First-principles data

| Crystal | Space group | Theory | Result |
|---|---|---|---|
| Cu2Li2Te4Y | #164 | optB86b-vdW | volume of the conventional unit cell 216.5 Å³; number of atoms in the cell 9 |
| AgCu2Pt | #139 | r2SCAN meta-GGA | volume of the conventional unit cell 110.6 Å³; number of atoms in the cell 8 |
| AsGaHRb | #186 | HSE06 hybrid DFT | volume of the conventional unit cell (Z = 2) 185.7 Å³ |
| Ni2Si5Zr | #139 | DFT (PBEsol) | volume of the conventional unit cell 215.8 Å³; number of atoms in the cell 16; volume per atom 13.49 Å³ |
| pyrite-type rhodium disulphide | - | r2SCAN meta-GGA | volume of the conventional unit cell (Z = 4) 189.0 Å³ |
| GaZr3 | #62 | DFT (PBE) | volume of the conventional unit cell (Z = 4) 347.4 Å³; volume per atom 21.71 Å³ |
| Cs3NiGeO5 | Cm | r²SCAN+U | volume of the conventional unit cell 1014 Å³; number of atoms in the cell 40; volume per atom 25.34 Å³ |
| CoNb3 | #223 | r2SCAN meta-GGA | volume of the conventional unit cell (8 atoms) 130.5 Å³; volume per atom 16.31 Å³ |
| Ga2InBAs4 | Pm | DFT (PBEsol) | volume of the conventional unit cell 171.7 Å³; number of formula units Z 1; volume per atom 21.47 Å³ |
| Se6Sn2Ti | #12 | rVV10 | volume of the conventional unit cell (Z = 2) 462.4 Å³; volume per atom 25.69 Å³ |
| HfO3Sn | #11 | PET-OMat-S (machine-learned potential) | volume of the conventional unit cell (10 atoms) 147.3 Å³; volume per atom 14.73 Å³ |
| FMgO4Tc | #15 | r²SCAN+rVV10 | volume of the conventional unit cell (Z = 4) 396.2 Å³; volume per atom 14.15 Å³ |
| TlAuCl4 (thallium tetrachloroaurate) | #88 | r²SCAN+rVV10 | volume of the conventional unit cell (Z = 4) 663.6 Å³; volume per atom 27.65 Å³ |
| Mg2PbTe4Zn | #6 | PET-MAD-S 1.6 (machine-learned potential) | volume of the conventional unit cell (Z = 1) 274.5 Å³ |
| Ga6NP3Sb2 | P3m1 | r2SCAN meta-GGA | volume of the conventional unit cell 256.8 Å³; number of atoms in the cell 12 |
| K2SiAsP | Ima2 | MACE-MPA-0 (machine-learned potential) | volume of the conventional unit cell 574.0 Å³; number of formula units Z 4 |
| Ge2Ga2Te5 | P-3m1 | rev-vdW-DF2 | volume of the conventional unit cell 244.4 Å³; number of atoms in the cell 9; volume per atom 27.16 Å³ |
| beta-nickel monoaluminide | - | DFT (PBE) | volume of the conventional unit cell (Z = 1) 24.18 Å³ |
| CsAuICl2 | I4/mmm | HSE06 hybrid DFT | volume of the conventional unit cell 781.0 Å³; number of atoms in the cell 20; volume per atom 39.05 Å³ |
| Ba3Np2O9V | #164 | r2SCAN meta-GGA | volume of the conventional unit cell 229.5 Å³; number of atoms in the cell 15; volume per atom 15.30 Å³ |
| AlN5Si3 | #173 | r2SCAN meta-GGA | volume of the conventional unit cell 752.4 Å³; number of atoms in the cell 72; volume per atom 10.45 Å³ |
| rhombohedral BiFeO3 | R3c | r²SCAN+rVV10 | volume of the conventional unit cell (hexagonal axes, Z = 6) 367.5 Å³; volume per atom 12.25 Å³ |
| Tl3HgNi4O14 | R-3m | r2SCAN meta-GGA | volume of the conventional unit cell (hexagonal axes, Z = 3) 702.2 Å³ |
| AuCa | #62 | DFT (PBE) | volume of the conventional unit cell 205.8 Å³; number of atoms in the cell 8 |